Calculated properties

- Ca2Au4SnGe3 (P-4m2): DFT (r2SCAN) density of states at the Fermi energy 0.35 per eV per atom